According to BLYP, Ag<sub>6</sub>AuCo<sub>5</sub> (space group P3m1) (remark: another spin order may be lower) has a total spin moment of 8.73 μB per formula unit.